Simulation summary

Calculations on NiAl(110) on CoSi2(111) (fluorite structure) with r2SCAN+rVV10 yield a separation work of 3.18 J m⁻², a W_adh (upper limit 2 × metal surface energy) of 3.18 J m⁻², a Young–Dupré contact angle of 54 ° and an interfacial distance of 1.71 Å.

With r2SCAN+rVV10, we obtain for GeO2(100) [P42/mnm] covered by Ti5Te4(110) [I4/m] (remark: this method failed a lab check: work of separation) an ideal work of separation (W_sep) of 1.13 J m⁻².

Calculations on SnS(100) [Pnma] covered by Cs2TeBr6(111) [Fm-3m] with r2SCAN+rVV10 yield an ideal work of separation (W_sep) of 0.25 J m⁻², a shortest film–substrate distance of 3.49 Å and an interface dipole potential step ΔV of -0.18 eV.

Calculations on Fm-3m CoSi2(111) on R-3m RbSmO2(0001) with r2SCAN+rVV10 (remark: this method failed a lab check: work of separation) yield an ideal work of separation (W_sep) of 0.454 J m⁻².

Calculations on C2/c ZnSiO3(110) on R-3c Ga2O3(10-11) with r2SCAN+rVV10 yield an ideal work of separation (W_sep) of 1.08 J m⁻², a shortest film–substrate distance of 1.88 Å and an interface dipole potential step ΔV of 0.0639 eV.

Calculations on HfSe3(001) [P21/m] covered by ZrSe3(001) [P21/m] with r2SCAN+rVV10 yield an ideal work of separation (W_sep) of 0.347 J m⁻², a shortest film–substrate distance of 3.83 Å and an interface dipole potential step ΔV of 0.0114 eV.

With r2SCAN+rVV10, we obtain for Cu(001) on NbC(001) a separation work of 2.36 J m⁻², a W_adh (upper limit 2 × metal surface energy) of 2.36 J m⁻², a Young–Dupré contact angle of 80.3 ° and an interfacial distance of 2.10 Å.

Calculations on BN(0001) [P63/mmc] covered by KO(110) [Cmce] with r2SCAN+rVV10 yield an ideal work of separation (W_sep) of 0.363 J m⁻², a shortest film–substrate distance of 1.60 Å and an interface dipole potential step ΔV of -1.91 eV.

With r2SCAN+rVV10, we obtain for Ta2C(0001) [P-3m1] covered by TaB2(0001) [P6/mmm] an ideal work of separation (W_sep) of 6.75 J m⁻², a shortest film–substrate distance of 3.01 Å and a work function difference (TaB2 minus Ta2C) of -0.147 eV.

Calculations on P4/mmm NbIr(101) on P63/mmc Ho(0001) with r2SCAN+rVV10 yield an ideal work of separation (W_sep) of 3.63 J m⁻², a shortest film–substrate distance of 2.64 Å and a work function difference (NbIr minus Ho) of 1.05 eV.

Calculations on P-3m1 Ho2O2Se(0001) on P63mc BeO(11-20) with r2SCAN+rVV10 yield an ideal work of separation (W_sep) of 1.54 J m⁻², a shortest film–substrate distance of 1.57 Å and an interface dipole potential step ΔV of -0.926 eV.

With r2SCAN+rVV10, we obtain for BeSe(111)B [F-43m] covered by ZrO2(101) [P42/nmc], coincidence cell 4 an ideal work of separation (W_sep) of 1.42 J m⁻², a shortest film–substrate distance of 1.47 Å and an interface dipole potential step ΔV of -0.323 eV.

Calculations on CoSi(110) [P213] covered by Ir3Ge7(110) [Im-3m] with r2SCAN+rVV10 yield an ideal work of separation (W_sep) of 2.52 J m⁻², a shortest film–substrate distance of 2.27 Å and a work function difference (Ir3Ge7 minus CoSi) of -0.31 eV.

With r2SCAN+rVV10, we obtain for Li2O(111) [Fm-3m] covered by LaCu2(0001) [P6/mmm] (remark: this method failed a lab check: work of separation) an ideal work of separation (W_sep) of 0.689 J m⁻².

With r2SCAN+rVV10, we obtain for Cmc21 K2Se3(010) on Fd-3m Si(100) an ideal work of separation (W_sep) of 1.67 J m⁻², a shortest film–substrate distance of 2.22 Å and an interface dipole potential step ΔV of -0.564 eV.

Calculations on La2O2S(0001) [P-3m1] covered by CdS(10-10) [P63mc] with r2SCAN+rVV10 yield an ideal work of separation (W_sep) of 0.894 J m⁻², a shortest film–substrate distance of 2.25 Å and an interface dipole potential step ΔV of 1.63 eV.

Calculations on PtSi(011) [Pnma] covered by NbIr(101) [P4/mmm] with r2SCAN+rVV10 yield an ideal work of separation (W_sep) of 3.09 J m⁻², a shortest film–substrate distance of 2.28 Å and a work function difference (NbIr minus PtSi) of -0.759 eV.

Calculations on InGaP2(112) [P-4m2] [zincblende (110)] covered by AgInS2(110) [I-42d], coincidence cell 2 with r2SCAN+rVV10 yield an ideal work of adhesion of 1.44 J m⁻², a shortest cross-interface distance d_min of 2.32 Å and an interfacial dipole shift of 0.30 eV.

With r2SCAN+rVV10, we obtain for PbZrO3(100) [Pbam] covered by Ag2O(110) [Pn-3m] an ideal work of separation (W_sep) of 1.36 J m⁻², a shortest film–substrate distance of 2.11 Å and an interface dipole potential step ΔV of -0.02 eV.

With r2SCAN+rVV10, we obtain for MgSiN2(010) [Pna21] covered by Ti3Ge(100) [I-4] (remark: this method failed a lab check: work of separation) an ideal work of separation (W_sep) of 2.84 J m⁻².

Calculations on La2O3(0001) [P-3m1] covered by K2Se(111) [Fm-3m] with r2SCAN+rVV10 yield an ideal work of separation (W_sep) of 0.26 J m⁻², a shortest film–substrate distance of 2.69 Å and an interface dipole potential step ΔV of -1.08 eV.

Calculations on Zr3N4(100) [Pnma] covered by MoSi2(001) [I4/mmm] with r2SCAN+rVV10 (remark: this method failed a lab check: work of separation) yield an ideal work of separation (W_sep) of 2.73 J m⁻².

With r2SCAN+rVV10, we obtain for CdS(110) [F-43m] covered by ZrCoBi(110) [F-43m] an ideal work of separation (W_sep) of 1.71 J m⁻², a shortest film–substrate distance of 2.24 Å and an interface dipole potential step ΔV of -0.39 eV.

With r2SCAN+rVV10, we obtain for BiVO4(010) [Pbcn] covered by Ca2ZnN2(001) [I4/mmm] an ideal work of separation (W_sep) of 1.09 J m⁻², a shortest film–substrate distance of 2.35 Å and an interface dipole potential step ΔV of -2.68 eV.

With r2SCAN+rVV10, we obtain for NbP(001) [I41md] covered by Ni(100) [Fm-3m] an ideal work of separation (W_sep) of 4.97 J m⁻².

Calculations on NiAl(111) [Pm-3m] covered by WC(10-10) [P-6m2], coincidence cell 3 with r2SCAN+rVV10 yield an ideal work of separation (W_sep) of 4.16 J m⁻², a shortest film–substrate distance of 1.90 Å and a work function difference (WC minus NiAl) of 1.01 eV.

With r2SCAN+rVV10, we obtain for K2S(111) [Fm-3m] covered by GaS(0001) [P63/mmc] an ideal work of separation (W_sep) of 0.19 J m⁻², a shortest film–substrate distance of 3.30 Å and an interface dipole potential step ΔV of 0.74 eV.

Calculations on Ba2OTe(001) [P4/nmm] covered by BaTe(100) [Fm-3m] with r2SCAN+rVV10 yield an ideal work of separation (W_sep) of 0.652 J m⁻², a shortest film–substrate distance of 3.50 Å and an interface dipole potential step ΔV of 0.493 eV.

With r2SCAN+rVV10, we obtain for La2SiO5(100) [P21/c] covered by RbTbSe2(10-14) [R-3m] an ideal work of separation (W_sep) of 0.71 J m⁻², a shortest film–substrate distance of 2.17 Å and an interface dipole potential step ΔV of 0.82 eV.

With r2SCAN+rVV10, we obtain for TiAl(101) [P4/mmm] covered by TiSe(10-10) [P63/mmc], coincidence cell 2 an ideal work of separation (W_sep) of 1.87 J m⁻², a shortest film–substrate distance of 2.46 Å and a work function difference (TiSe minus TiAl) of -0.461 eV.

With r2SCAN+rVV10, we obtain for Fm-3m NaI(100) on Pnma GeSe(100) an ideal work of separation (W_sep) of 0.270 J m⁻², a shortest film–substrate distance of 3.43 Å and an interface dipole potential step ΔV of -0.194 eV.

Calculations on Lu2SiO5(11-1) [C2/c] covered by PaAs2(101) [P4/nmm] with r2SCAN+rVV10 (remark: this method failed a lab check: work of separation) yield an ideal work of separation (W_sep) of 1.35 J m⁻².